Computed values

According to DFT-PBEsol, trigonal Au9CdIn2 (space group P-3m1) has a lowest optical phonon at the zone centre (negative if imaginary) of 34.87 cm⁻¹.
At the r2SCAN+rVV10 level, rhombohedral BaSrPdZn (space group R3m) shows a layer net moment of 0.26 μB per formula unit, a layer thickness between outermost nuclei of 4.10 Å, a layer strain when freed of 0.0 %, a layer spacing in the crystal of 8.10 Å and a shortest contact between layers of 4.72 Å.
According to DFT-r2SCAN, hexagonal Sc6CoP2 (space group P-62m) has an elastic constant (C11) of 156 GPa, an elastic constant (C12) of 69.3 GPa, an elastic constant (C13) of 59.5 GPa, an elastic constant (C33) of 134 GPa and an elastic constant (C44) of 66.2 GPa.
According to DFT-r2SCAN, the (001) surface of tetragonal ordered Hf0.5Ti0.5CuSn2 (space group P4mm) (terminated by Ti over Sn) has a work function of 3.9 eV.
At the DFT-r2SCAN level, Sc2SbP (space group P63/mmc) shows a mean Bader charge (Sc) of 1.64 e, a mean Bader charge (Sb) of -1.45 e and a mean Bader charge (P) of -1.83 e.
At the DFT-r2SCAN level, Hf2Pt9Sn (space group P4/mmm) shows a colour CIELAB (L*) of 81, a colour CIELAB (a*) of 0.00, a colour CIELAB (b*) of -1 and a colour CIELAB (C*) of 1.
According to DFT-r2SCAN, CaMg6Zr (space group P-6m2) has an interband ε2 (3 eV) of 9.0 and an interband ε2 (5 eV) of 4.0.
At the DFT-r2SCAN level, the (11-20) surface of rhombohedral Y9Al5S21 (space group R3) shows a surface energy of 0.7 J/m2.
At the DFT-r2SCAN level, MoGeAs (space group C2/m) shows a resistivity times mean free path along worst axis of 183 ×10⁻¹⁶ Ω m².
At the HSE06 with spin–orbit coupling level, hR6-CaSi2 shows a undoped conductivity over relaxation time (300 K) of 140 ×10¹⁸ per Ω m s, a undoped conductivity over relaxation time (600 K) of 140 ×10¹⁸ per Ω m s and a undoped conductivity over relaxation time (900 K) of 140 ×10¹⁸ per Ω m s.
At the r2SCAN+U level, orthorhombic Tl3TiF6 (space group Immm) shows an energy above hull of 51 meV/atom, a density of 6.57 g/cm³ and a formation energy with spin-orbit coupling of -2.571 eV/atom.
According to DFT-r2SCAN, Mg7Ga5 (space group C2/m) has a colour CIELAB (L*) of 94, a colour CIELAB (a*) of 0.00, a colour CIELAB (b*) of 0.00 and a colour CIELAB (C*) of 0.00.